Calculated properties

With r²SCAN, we obtain for NdScO3 [Pnma] (at 300 K) a frequency ω at which the normalized cumulative κ<sub>L</sub> of 100 nm grains reaches 50% of 70 cm⁻¹ and a frequency ω at which the normalized cumulative κ<sub>L</sub> of 100 nm grains reaches 90% of 292 cm⁻¹.

With r2SCAN+U, we obtain for VNb<sub>2</sub>Ba<sub>3</sub>O<sub>9</sub> [P-3m1] (at 300 K) a cubic force at classical thermal amplitudes (% of harmonic) of 14, a 100 × τ<sub>4ph</sub>⁻¹/τ<sub>total</sub>⁻¹ for heat-carrying modes of 5 and a 100 × κ<sub>C</sub>/(κ<sub>P</sub> + κ<sub>C</sub>) of 6.

With r2SCAN+rVV10, we obtain for TcTaS<sub>4</sub> [Pm] a Tc–S nearest-neighbor distance of 2.39 Å and a Ta–S nearest-neighbor distance of 2.42 Å.

Calculations on C<sub>24</sub>H<sub>16</sub>Cl<sub>2</sub>CuN<sub>2</sub>O<sub>4</sub> [P-1] with r2SCAN+rVV10 yield an effective mass of electrons of 1.90 mₑ.

Calculations on LaCmV<sub>2</sub>O<sub>8</sub> [I-4m2] with r2SCAN shifted to the HSE06 gap yield a long-wavelength refractive index of 2.02, an electronic contribution to the dielectric constant of 4.09, a n at 589 nm of 2.07, a birefringence Δn at long wavelengths of 0.150, a double refraction for 589 nm light of 0.161 and an Abbe number of 30.

With HISS, we obtain for TlYS<sub>2</sub> [R-3m] (on the lattice of YTlSe2) a calculated electronic band gap of 2.30 eV.

Calculations on Ru<sub>3</sub>W(10-10) surface [P-6m2] (2 Ru termination above WRu) with r²SCAN yield a work function of 4.68 eV.

Calculations on InAgAuY [F-43m] with WC yield an E<sub>form</sub> of -0.61 eV per atom.

Calculations on Y<sub>3</sub>Lu<sub>5</sub>O<sub>12</sub> [I2<sub>1</sub>2<sub>1</sub>2<sub>1</sub>] with r²SCAN yield a shear modulus of 71.4 GPa, a Young modulus of 186 GPa, a transverse contraction ratio of 0.30, a volumetric mass density of 7.76 g/cc, a modulus of hydrostatic compression of 158 GPa and a universal anisotropy index (5G_V/G<sub>R</sub> + K<sub>V</sub>/K<sub>R</sub> − 6) of 0.10.

Calculations on PdNb<sub>2</sub>(100) surface [Fmmm] (3.6 Å film) with HISS+SOC yield a N(E) within ~0.2 eV of E<sub>F</sub> of 0.755 states/eV per atom.

With r2SCAN+rVV10 and r2SCAN, we obtain for In2Se3 [I41md] a conduction-band Fröhlich electron–phonon coupling constant of 0.853, an electron-polaron binding energy E<sub>b</sub> of 17 meV, an effective mass of the electron polaron of 0.26 mₑ, a Frohlich coupling strength for holes of 1.72, a stabilisation energy of the hole polaron of 36 meV and a polaronic hole mass of 1.5 mₑ.

With r2SCAN+rVV10, we obtain for Np<sub>2</sub>CeTl<sub>2</sub>S<sub>6</sub> [C2/m] an electron effective mass along [100] of 0.85 mₑ, an electron effective mass along [010] of 1.1 mₑ and an out-of-plane (⊥ ab) electron effective mass m* of 31 mₑ.

Calculations on Ag<sub>3</sub>Gd<sub>2</sub>CsSe<sub>5</sub> [Cmcm] with r2SCAN+rVV10 yield a mean Gd spin magnetic moment including the spin polarization it induces of 7 μB.

With r2SCAN+rVV10, we obtain for Ti<sub>2</sub>AsF [P2<sub>1</sub>/m] a volume per atom of 14.5 A^3/atom.

Calculations on Rb<sub>8</sub>As<sub>2</sub>Se [Immm] with r2SCAN+rVV10 shifted to the HSE06 gap yield a long-wavelength refractive index of 2.36, an electronic contribution to the dielectric constant of 5.58, a n at 589 nm of 2.68, a birefringence Δn at long wavelengths of 0.080, a double refraction for 589 nm light of 0.281 and a direct absorption onset at α = 1 μm⁻¹ of 1.14 eV.

With r²SCAN, we obtain for M-fergusonite TaDyO<sub>4</sub> a one-dimensional r.m.s. amplitude of vibration of dysprosium atoms at 0 K of 0.029 Å, a one-dimensional r.m.s. amplitude of vibration of tantalum atoms at 0 K of 0.027 Å and a one-dimensional r.m.s. amplitude of vibration of oxygen atoms at 0 K of 0.054 Å.

With r²SCAN, we obtain for Fe<sub>2</sub>SrAsN [Cmcm] a number of 3d electrons per iron atom in filled states of 6.6, a band center ε_3d − E<sub>F</sub> of occupied Fe states of -3.21 eV, a number of 4s electrons per arsenic atom in filled states of 1.6, a band center ε_4s − E<sub>F</sub> of occupied As states of -12.01 eV, a number of 4p electrons per arsenic atom in filled states of 4.3 and a band center ε_4p − E<sub>F</sub> of occupied As states of -4.03 eV.

Calculations on a tellurium self-interstitial in MgTe<sub>2</sub>O<sub>5</sub> [Pbcn] (in the growth that favours it most) with r2SCAN with HSE06 band edges (remark: further charges may be stable) yield a formation energy with the Fermi level at midgap of 4.04 eV.

Calculations on Zn<sub>2</sub>MgSeO<sub>6</sub> [C2/c] with r²SCAN yield a calculated smallest direct band-gap energy E<sub>g</sub>,dir of 2.28 eV.

Calculations on Fe<sub>2</sub>SrC<sub>2</sub> [I4/mmm] with r²SCAN yield a Sr 4d PDOS at E<sub>F</sub> (states/eV/Sr atom) of 0.11, a Fe 3d PDOS at E<sub>F</sub> (states/eV/Fe atom) of 0.41 and a C 2p PDOS at E<sub>F</sub> (states/eV/C atom) of 0.070.

With HSE06+SOC, we obtain for monoclinic CoSb2 [P21/c] a S (undoped, τ ∝ 1/DOS, 300 K) of 48 μV/K, a S (undoped, τ ∝ 1/DOS, 600 K) of 51 μV/K and a S (undoped, τ ∝ 1/DOS, 900 K) of 41 μV/K.

With r²SCAN, we obtain for NiPt2B [Pnma] a number of 3d electrons per nickel atom in filled states of 8.8, a band center ε_3d − E<sub>F</sub> of occupied Ni states of -1.75 eV, a number of 5d electrons per platinum atom in filled states of 8.9, a band center ε_5d − E<sub>F</sub> of occupied Pt states of -4.00 eV, a number of 2p electrons per boron atom in filled states of 2.6 and a band center ε_2p − E<sub>F</sub> of occupied B states of -5.50 eV.

With r²SCAN, we obtain for α-GaLi<sub>5</sub>O<sub>4</sub> an energy spacing of the two uppermost valence bands of 0.00 eV.

Calculations on Ga<sub>4</sub>InAs<sub>5</sub> [R3m] with PET-MAD-S 1.6+D3(BJ) (machine-learned potential) yield an E<sub>form</sub> of -0.41 eV per atom.